{"compound": "doubly ordered perovskite WNiHoNaO6", "method": "r²SCAN+U", "Néel temperature T_N with the 4f magnetic moments neglected [K]": 11, "MFA critical temperature neglecting the 4f magnetic moments [K]": 16, "paramagnetic Curie temperature θ_p with 4f moments omitted [K]": -20, "bandwidth of spin-wave excitations [meV]": 5.1, "maximum magnon propagation speed [km/s]": 3.5, "magnon velocity (minimum) [km/s]": 2.2}
{"compound": "orthorhombic CrTmO3", "method": "r²SCAN+U", "Néel temperature T_N with the 4f magnetic moments neglected [K]": 55, "MFA critical temperature neglecting the 4f magnetic moments [K]": 79, "paramagnetic Curie temperature θ_p with 4f moments omitted [K]": -82, "bandwidth of spin-wave excitations [meV]": 15, "maximum magnon propagation speed [km/s]": 5.1, "magnon velocity (minimum) [km/s]": 3.6}